Calculated properties

| Formula | Space group | Case | experiment | Theory | Result |
|---|---|---|---|---|---|
| SiO₂ | C222₁, #20 | at 6 GPa | SiO2 (low quartz, P3121) at ambient pressure: heat capacity 44.7 J/(mol K) (298 K); SiO2 (quartz, P3121) at ambient pressure: standard entropy 41.84 J/(mol K) (298.15 K) | r2SCAN | min. optical phonon freq. at Γ (imag. as negative) 56.60 cm-1; Cp (300 K) 43.32 J/(mol K); entropy at 298.15 K 41.25 J/(mol K) |
| A15 Mo₃Ga | Pm-3n, #223 | - | - | PBEsol | min. optical phonon freq. at Γ (imag. as negative) 143.5 cm-1; coefficient of linear expansion at room temperature averaged over the three principal axes 6.223 10⁻⁶/K; overall Grueneisen parameter (T = 300 K) 1.788; Cp (300 K) 94.20 J/(mol K); entropy at 298.15 K 112.36 J/(mol K) |